Computed values

Calculations on tetragonal Cu$_2$NiAsS$_4$ [I$\bar{4}$2m] with PBEsol+DMFT yield an electronic heat capacity coefficient γ of 22.288 mJ/(mol K²).